First-principles data

Antimony-121 Mössbauer spectra of Pd₇Sb₂Zn (I4/mmm, tetragonal) was studied in r²SCAN, where its δ(Sb) relative to InSb equals 1.42 mm/s, its e²qQ for Sb equals 3.89 mm/s, its electric field gradient V_zz at Sb equals -8.88 ×10²¹ V/m² and its Sb-site field-gradient asymmetry parameter equals 0.00.
Within r²SCAN, antimony-121 Mössbauer spectra of Fe₂Sb (I4/mmm, tetragonal) is found to have a δ(Sb) relative to InSb of 0.73 mm/s, an e²qQ for Sb of 4.28 mm/s, an electric field gradient V_zz at Sb of -9.75 ×10²¹ V/m² and a Sb-site field-gradient asymmetry parameter of 0.00.
Within r²SCAN, antimony-121 Mössbauer spectra of MgN₂Pa₂Sb₂ (C2/m, monoclinic) is found to have a δ(Sb) relative to InSb of 0.78 mm/s, an e²qQ for Sb of 0.54 mm/s, an electric field gradient V_zz at Sb of -1.22 ×10²¹ V/m² and a Sb-site field-gradient asymmetry parameter of 0.74.
Within r²SCAN, antimony-121 Mössbauer spectra of Ba₃O₁₆P₄Sb₂ (C2/c, monoclinic) is found to have a δ(Sb) relative to InSb of -6.29 mm/s, an e²qQ for Sb of 15.04 mm/s, an electric field gradient V_zz at Sb of -34.3 ×10²¹ V/m² and a Sb-site field-gradient asymmetry parameter of 0.20.
Within r²SCAN+rVV10, antimony-121 Mössbauer spectra of S₅SbY₅ (C2/m, monoclinic) is found to have a δ(Sb) relative to InSb of 1.56 mm/s, an e²qQ for Sb of -0.69 mm/s, an electric field gradient V_zz at Sb of 1.58 ×10²¹ V/m² and a Sb-site field-gradient asymmetry parameter of 0.37.
Antimony-121 Mössbauer spectra of GeSb₂Zr₅ (I4/mcm, tetragonal) was studied in r²SCAN, where its δ(Sb) relative to InSb equals 2.24 mm/s, its e²qQ for Sb equals -5.48 mm/s, its electric field gradient V_zz at Sb equals 12.5 ×10²¹ V/m² and its Sb-site field-gradient asymmetry parameter equals 0.88.
Within r²SCAN+rVV10, antimony-121 Mössbauer spectra of Ca₃PSb (Pmmn, orthorhombic) is found to have a δ(Sb) relative to InSb of 1.32 mm/s, an e²qQ for Sb of 4.26 mm/s, an electric field gradient V_zz at Sb of -9.72 ×10²¹ V/m² and a Sb-site field-gradient asymmetry parameter of 0.18.
Within r²SCAN+rVV10, antimony-121 Mössbauer spectra of CdK₂MgSb₂ (P4̄m2, tetragonal) is found to have a δ(Sb) relative to InSb of 0.85 mm/s, an e²qQ for Sb of 4.49 mm/s, an electric field gradient V_zz at Sb of -10.3 ×10²¹ V/m² and a Sb-site field-gradient asymmetry parameter of 0.64.
Within r²SCAN+rVV10, antimony-121 Mössbauer spectra of Ba₄Sb₄Sn (P4₂/nmc, tetragonal) is found to have a δ(Sb) relative to InSb of 0.56 mm/s, an e²qQ for Sb of -16.21 mm/s, an electric field gradient V_zz at Sb of 37.0 ×10²¹ V/m² and a Sb-site field-gradient asymmetry parameter of 0.24.
Within r²SCAN+rVV10, antimony-121 Mössbauer spectra of Br₅Rb₂Sb (I4mm, tetragonal) is found to have a δ(Sb) relative to InSb of -6.74 mm/s, an e²qQ for Sb of 7.41 mm/s, an electric field gradient V_zz at Sb of -16.9 ×10²¹ V/m² and a Sb-site field-gradient asymmetry parameter of 0.00.
Within r²SCAN+rVV10, antimony-121 Mössbauer spectra of SbTl (C2/m, monoclinic) is found to have a δ(Sb) relative to InSb of -2.16 mm/s, an e²qQ for Sb of 8.33 mm/s, an electric field gradient V_zz at Sb of -19.0 ×10²¹ V/m² and a Sb-site field-gradient asymmetry parameter of 0.36.